Simulation summary

Calculations on tetragonal Re-Pd compound RePd₈ (I4/mmm) with GFN1-xTB (tight binding) yield a volume of the conventional unit cell (18 atoms) of 286.4 Å³.